{"formula": "ordered Rb2Se0.5S2.5", "sg": "No. 8", "xc": "PET-MAD-S 1.6 (machine-learned potential)", "lowest optical phonon at the zone centre (negative if imaginary) [cm⁻¹]": 47.50}
{"formula": "Cd3SnTe4", "sg": "R-3m", "xc": "GGA-PBEsol", "lowest optical phonon at the zone centre (negative if imaginary) [cm⁻¹]": 39.53}
{"formula": "TaGe", "sg": "No. 187", "xc": "GGA-PBEsol", "lowest optical phonon at the zone centre (negative if imaginary) [cm⁻¹]": 146.5}
{"formula": "Ag2Cu3Al2", "sg": "No. 12", "case": "under uniaxial strain of -3% in the [001] direction, other dimensions fixed", "xc": "r²SCAN", "lowest optical phonon at the zone centre (negative if imaginary) [cm⁻¹]": 78.35}